DFT results

At the GGA-PBEsol level, orthorhombic intermetallic BaZnGa (Imm2) shows a cell volume V (12 atoms) of 294.6 Å³.
According to EAM (force field), Ti3Fe2Al (P4/mmm) (remark: doubtful: it relaxed to a cell whose proportions differ from the given one's by over 8%) has a unit cell volume of 91.60 Å³, a number of formula units Z of 1 and a volume per atom of 15.27 Å³.
According to LDA, Y8Ru2CoNi (P422) has a cell volume of 266.8 Å³, a number of atoms in the cell of 12 and a volume per atom of 22.23 Å³.
According to r²SCAN, orthorhombic Am2N4P (Pnma) has a unit cell volume (Z = 4) of 353.1 Å³ and a volume per atom of 12.61 Å³.
At the r2SCAN+D3(BJ)-ATM level, trigonal francium hafnium fluoride Fr2HfF6 (P-3m1) shows a cell volume V of 183.1 Å³ and a number of formula units Z of 1.
According to GGA-PBEsol, C15 LaRu2 (Fd-3m) has a unit cell volume (Z = 8) of 438.9 Å³ and a volume per atom of 18.29 Å³.
According to r²SCAN, Ta2N (P-3m1) has a conventional cell volume (3 atoms) of 40.19 Å³.
According to PET-OMat-S (machine-learned potential), orthorhombic iron cobalt nickel germanide Fe3CoNi2Ge2 (Fmmm) has a conventional cell volume of 378.0 Å³ and a number of formula units Z of 4.
According to r²SCAN, Au2PdGa (P4/mmm) has a volume of the conventional unit cell (Z = 1) of 64.64 Å³.
According to HISS, orthorhombic intermetallic Ca3Sn5 (Cmcm) has a cell volume of 912.7 Å³, a number of formula units Z of 4 and a volume per atom of 28.52 Å³.
At the r²SCAN level, NbRh (P4/mmm) shows a conventional cell volume of 31.26 Å³ and a number of atoms in the cell of 2.
According to PET-OMAD-S (machine-learned potential), trigonal lanthanum oxyselenide (La2O2Se) (P-3m1) has a conventional cell volume (Z = 1) of 101.8 Å³.